[r²SCAN] rhombohedral Ga₃N₂As (R3), P = 1.5 GPa: relative change in volume ΔV/V_0 = -1.196 %
[r2SCAN+rVV10] rhombohedral Ge₃Bi₂Te₆ (R3m), P = 6 GPa: relative change in volume ΔV/V_0 = -11.82 %